crystal	space group	theory	result
Sn2CdSeTe2	C2	HSE	unit cell volume 350.8 Å³; number of formula units Z 2; volume per atom 29.24 Å³
PdAl2	Fm-3m	r²SCAN	unit cell volume 205.1 Å³; number of formula units Z 4
In2Al2PAs3	R3m	PET-OMAD-S (machine-learned potential)	unit cell volume (hexagonal axes, 24 atoms) 594.8 Å³
PbSb2S4	R-3m	r2SCAN+rVV10	unit cell volume (hexagonal axes, 21 atoms) 521.0 Å³
NiRu3Si8	Pm-3m	GGA-PBEsol	unit cell volume 171.8 Å³; number of atoms in the cell 12
rubidium telluride (Rb2Te2)	Pbam	r2SCAN+rVV10	unit cell volume 933.1 Å³; number of formula units Z 6
intermetallic NdRhIn	P-62m	r²SCAN	unit cell volume (Z = 3) 201.5 Å³; volume per atom 22.39 Å³
Cd3BeTe4	P-43m	HSEsol	unit cell volume (8 atoms) 244.3 Å³
Cs2TeO3	P-3	r²SCAN	unit cell volume (Z = 2) 319.8 Å³; volume per atom 26.65 Å³
CaMgZn4Al4Ge4	P-3m1	r²SCAN	unit cell volume (14 atoms) 276.1 Å³
La2BCl	R-3m	HSE03+SOC	unit cell volume (hexagonal axes) 312.2 Å³; number of formula units Z 3
IrAgCu2Co4	P3m1	r²SCAN	unit cell volume (Z = 1) 106.0 Å³
MgZnScAlS5	P3m1	optB86b-vdW	unit cell volume 731.9 Å³; number of formula units Z 4; volume per atom 20.33 Å³
calcium ruthenium phosphide (CaRu2P2)	Fmmm	PET-OMat-S (machine-learned potential)	unit cell volume 326.6 Å³; number of atoms in the cell 20; volume per atom 16.33 Å³
barium calcium titanium oxide (BaCa2Ti3O9)	Cmmm	MACE-MPA-0 (machine-learned potential)	unit cell volume (Z = 2) 366.3 Å³
bismuth gallium aluminum nitride (Bi2Ga2AlN5)	I-4m2	PET-OMAD-S (machine-learned potential)	unit cell volume 285.6 Å³; number of atoms in the cell 20; volume per atom 14.28 Å³
strontium scandium sulfide (SrSc2S4)	Pnma	r²SCAN	unit cell volume 607.9 Å³; number of atoms in the cell 28
lithium silver gold oxide (Li6AgAuO2)	P-6m2	GGA-PBEsol	unit cell volume 143.9 Å³; number of atoms in the cell 10
barium calcium zirconium oxide (BaCaZr2O6)	P4/mmm	rigid-ion Morse (force field)	unit cell volume 143.9 Å³; number of formula units Z 1
intermetallic Ca8RhAu2	C2/m	r²SCAN	unit cell volume (22 atoms) 647.2 Å³
strontium yttrium sulfide (SrYS2)	P63/mmc	r²SCAN	unit cell volume 191.9 Å³; number of formula units Z 2; volume per atom 23.99 Å³
lanthanum iron germanide (La3FeGe)	P4mm	PET-OMat-S (machine-learned potential)	unit cell volume (Z = 1) 139.9 Å³
intermetallic Co3GaAl2	P4/mmm	r²SCAN	unit cell volume 68.00 Å³; number of atoms in the cell 6; volume per atom 11.33 Å³
Fe3AlSiGe	P4/nmm	r²SCAN	unit cell volume 132.0 Å³; number of atoms in the cell 12; volume per atom 11.00 Å³